DFT results

Within DFT (r2SCAN), diamond(110) covered by TaB2 is found to have an interface energy per unit area of 3.90 J/m^2.

diamond(110) covered by ScRu was studied in DFT (r2SCAN), where its interface energy per unit area equals 3.30 J/m^2.

GaN(10-10) covered by ErZn12 was studied in DFT (r2SCAN), where its interface energy per unit area equals 1.13 J/m^2.

Within DFT (r2SCAN), SiGe(110) covered by RhGa is found to have an interface energy per unit area of 0.43 J/m^2.

SiGe(110) covered by TaNi2Ga was studied in DFT (r2SCAN), where its interface energy per unit area equals 0.62 J/m^2.

GaN(10-10) covered by Ti3AlC2 was studied in DFT (r2SCAN), where its interface energy per unit area equals -0.75 J/m^2.

AlP(110) covered by Ti3Cu4 was studied in DFT (r2SCAN), where its interface energy per unit area equals 0.29 J/m^2.

Within DFT (r2SCAN), VSi2 on diamond(111) is found to have an interface energy per unit area of 3.38 J/m^2.

Within DFT (r2SCAN), diamond(001) covered by Ti3AlC2 is found to have an interface energy per unit area of 0.18 J/m^2.

Within DFT (r2SCAN), Cr3Si on BP(110) is found to have an interface energy per unit area of 2.54 J/m^2.

3C-SiC(001) covered by NbB2 was studied in DFT (r2SCAN), where its interface energy per unit area equals 2.59 J/m^2.

Within DFT (r2SCAN), 6H-SiC(0001) covered by Ti is found to have an interface energy per unit area of -2.19 J/m^2.

Si(001) covered by RhGe was studied in DFT (r2SCAN), where its interface energy per unit area equals 0.30 J/m^2.

ZrRu2 on In2AsP(110) was studied in DFT (r2SCAN), where its interface energy per unit area equals 0.24 J/m^2.

Within DFT (r2SCAN), Si(110) covered by LaSi, with B segregation is found to have an interface energy per unit area of 0.54 J/m^2.

Within DFT (r2SCAN), InAs(110) covered by TaSi2 is found to have an interface energy per unit area of 1.59 J/m^2.